DFT results

Ba3Er2O5Cl2 (I4/mmm, no. 139) by r2SCAN (remark: 4f levels left out) -> convex hull distance ΔE_hull 0.0 meV per atom, mass per unit volume 6.24 g/cm3
HgZn3Se2Te2 (P3m1, no. 156) by PBEsol+D3 (remark: doubtful: it includes the strain energy of another functional's geometry) -> formation energy per atom -0.35 eV atom⁻¹
Sc2Au3In2 (R-3m) by r2SCAN -> mass per unit volume 10.18 g/cm3, avg. NN distance rNN 2.847 Å, unit-cell parameter a 4.660 Å, lattice constant c 23.69 Å, average first-shell bond length around the Au site 3.039 Å
BiAsSe3 (P21/m, no. 11) by HSE06 with spin–orbit coupling -> intrinsic σ/τ at 600 K 0.0097 ×10¹⁸ per Ω m s, intrinsic σ/τ at 900 K 0.15 ×10¹⁸ per Ω m s
CsRb2HTe (P4/mmm, no. 123) by r2SCAN+rVV10 -> average net Bader charge per Cs atom 0.71 e, average net Bader charge per Rb atom 0.77 e, average net Bader charge per H atom -0.75 e, average net Bader charge per Te atom -1.50 e
NiAs-type CoSb (P63/mmc) by r2SCAN -> formation energy per atom -0.03 eV atom⁻¹ [experimental value: formation enthalpy = -41.8 kJ/mol, or -0.217 eV/atom (hexagonal, 298 K)]
SrCaZn2Ge2 (strontium calcium zinc germanide) (P-3m1, no. 164) by r2SCAN -> maximum ρλ over the transport axes 185 ×10⁻¹⁶ Ω m²
SrRuIrP2 (I-4m2) by r2SCAN -> maximum ρλ over the transport axes 54.4 ×10⁻¹⁶ Ω m²
Sr2Pd3ZnGe4 (strontium palladium zinc germanide) (P-4m2, no. 115) by r2SCAN -> plasma frequency ωp 4.98 eV, rms Fermi velocity ⟨v_F²⟩^(1/2) 6.45 ×10⁵ m/s, ρ·λ 13.4 ×10⁻¹⁶ Ω m², minimum unscreened plasma frequency 3.39 eV, Drude plasma energy (maximum over directions) 5.60 eV, ρ × λ (best axis) 10.7 ×10⁻¹⁶ Ω m²
NaAg2AlF6 (R-3) by r2SCAN -> ab-plane effective electron mass 0.51 m0, effective mass of electrons along the crystallographic c axis 0.56 m0
CaMg7O8 (P3m1) by vdW-DF3-opt2 -> hole conductivity effective mass (directional harmonic mean) 1.259 m0
InGa4P4Sb (R3m, no. 160) by PET-MAD-S 1.6 (machine-learned potential) (remark: without LO-TO splitting) -> highest optical phonon frequency at Γ 381 cm-1